Simulation summary

* La2Fe2S5 (Cmc21): DFT (r2SCAN) first moment of the normalized phonon density of states 180 cm⁻¹, Debye temperature θD from the average phonon frequency 346 K, max. phononic bandgap width 10 cm⁻¹, phonon zero-point energy EZP 33.6 meV atom⁻¹, constant-volume specific heat capacity at 298 K 0.379 J/(g K)
* CaGeO₆W (#163): DFT (r2SCAN) average phonon frequency of the Ca atoms 195 cm⁻¹, average phonon frequency of the Ge atoms 267 cm⁻¹, average phonon frequency of the W atoms 177 cm⁻¹, average phonon frequency of the O atoms 475 cm⁻¹
* Mg2Ta2VO8 (C2/c): r2SCAN+U average phonon frequency of the Mg atoms 332 cm⁻¹, average phonon frequency of the Ta atoms 181 cm⁻¹, average phonon frequency of the V atoms 247 cm⁻¹, average phonon frequency of the O atoms 463 cm⁻¹
* CuMnP₂S₆ (#5): r2SCAN+rVV10 average phonon frequency of the Cu atoms 92 cm⁻¹, average phonon frequency of the Mn atoms 148 cm⁻¹, average phonon frequency of the P atoms 405 cm⁻¹, average phonon frequency of the S atoms 245 cm⁻¹
* zinc tungstate (#13): DFT (r2SCAN) average phonon frequency of the Zn atoms 165 cm⁻¹, average phonon frequency of the W atoms 196 cm⁻¹, average phonon frequency of the O atoms 477 cm⁻¹
* BaPdF4 (I4/mcm): DFT (r2SCAN) average phonon frequency of the Ba atoms 103 cm⁻¹, average phonon frequency of the Pd atoms 184 cm⁻¹, average phonon frequency of the F atoms 272 cm⁻¹
* Br₂CdO₂PbSr (#8): DFT (r2SCAN) average phonon frequency of the Sr atoms 122 cm⁻¹, average phonon frequency of the Pb atoms 84 cm⁻¹, average phonon frequency of the Cd atoms 112 cm⁻¹, average phonon frequency of the O atoms 372 cm⁻¹, average phonon frequency of the Br atoms 84 cm⁻¹
* Fe₂Rb₃S₄ (#62): r2SCAN+rVV10 average phonon frequency of the Rb atoms 78 cm⁻¹, average phonon frequency of the Fe atoms 193 cm⁻¹, average phonon frequency of the S atoms 216 cm⁻¹
* ClGaS (#31): r2SCAN+rVV10 average phonon frequency of the Ga atoms 187 cm⁻¹, average phonon frequency of the S atoms 280 cm⁻¹, average phonon frequency of the Cl atoms 172 cm⁻¹
* In₂NiY (#63): DFT (r2SCAN) average phonon frequency of the Y atoms 126 cm⁻¹, average phonon frequency of the Ni atoms 156 cm⁻¹, average phonon frequency of the In atoms 119 cm⁻¹
* germanium monoxide (#31): r2SCAN+rVV10 average phonon frequency of the Ge atoms 184 cm⁻¹, average phonon frequency of the O atoms 402 cm⁻¹
* Ca₂O₈Sn₂Ti (#12): DFT (r2SCAN) average phonon frequency of the Ca atoms 219 cm⁻¹, average phonon frequency of the Ti atoms 283 cm⁻¹, average phonon frequency of the Sn atoms 204 cm⁻¹, average phonon frequency of the O atoms 432 cm⁻¹
* ordered Sr₀.₅Ca₀.₅S (#129): r2SCAN+rVV10 average phonon frequency of the Sr atoms 132 cm⁻¹, average phonon frequency of the Ca atoms 172 cm⁻¹, average phonon frequency of the S atoms 209 cm⁻¹
* KSScSe (#160): DFT (r2SCAN) average phonon frequency of the K atoms 129 cm⁻¹, average phonon frequency of the Sc atoms 196 cm⁻¹, average phonon frequency of the Se atoms 139 cm⁻¹, average phonon frequency of the S atoms 219 cm⁻¹
* tin diselenide (#227): r2SCAN+rVV10 average phonon frequency of the Sn atoms 130 cm⁻¹, average phonon frequency of the Se atoms 141 cm⁻¹
* CZTSe (#121): DFT (r2SCAN) average phonon frequency of the Cu atoms 118 cm⁻¹, average phonon frequency of the Zn atoms 138 cm⁻¹, average phonon frequency of the Sn atoms 137 cm⁻¹, average phonon frequency of the Se atoms 155 cm⁻¹
* CaCo₂F₆ (#162): r2SCAN+U average phonon frequency of the Ca atoms 227 cm⁻¹, average phonon frequency of the Co atoms 219 cm⁻¹, average phonon frequency of the F atoms 280 cm⁻¹
* Hg3CdTe4 (Pmn21): r2SCAN+rVV10 first moment of the normalized phonon density of states 87 cm⁻¹, Debye temperature θD from the average phonon frequency 168 K, max. phononic bandgap width 24 cm⁻¹, phonon zero-point energy EZP 16.3 meV atom⁻¹, constant-volume specific heat capacity at 298 K 0.160 J/(g K)
* MnSe₄Zr (#12): r2SCAN+rVV10 average phonon frequency of the Mn atoms 193 cm⁻¹, average phonon frequency of the Zr atoms 136 cm⁻¹, average phonon frequency of the Se atoms 140 cm⁻¹
* HoPt2In (P63/mmc): DFT (r2SCAN) average phonon frequency of the Ho atoms 101 cm⁻¹, average phonon frequency of the Pt atoms 92 cm⁻¹, average phonon frequency of the In atoms 134 cm⁻¹
* La₂MnS₆Ti (#14): DFT (r2SCAN) average phonon frequency of the La atoms 99 cm⁻¹, average phonon frequency of the Mn atoms 138 cm⁻¹, average phonon frequency of the Ti atoms 189 cm⁻¹, average phonon frequency of the S atoms 222 cm⁻¹
* CaCl₂H₂Yb (#99): DFT (r2SCAN) average phonon frequency of the Ca atoms 181 cm⁻¹, average phonon frequency of the Yb atoms 86 cm⁻¹, average phonon frequency of the H atoms 959 cm⁻¹, average phonon frequency of the Cl atoms 168 cm⁻¹
* FMoTe₃Ti (#156): r2SCAN+rVV10 first moment of the normalized phonon density of states 165 cm⁻¹, Debye temperature θD from the average phonon frequency 316 K, max. phononic bandgap width 22 cm⁻¹, phonon zero-point energy EZP 30.7 meV atom⁻¹, constant-volume specific heat capacity at 298 K 0.258 J/(g K)
* BiO₆ScTe (#163): DFT (r2SCAN) average phonon frequency of the Bi atoms 88 cm⁻¹, average phonon frequency of the Sc atoms 286 cm⁻¹, average phonon frequency of the Te atoms 251 cm⁻¹, average phonon frequency of the O atoms 428 cm⁻¹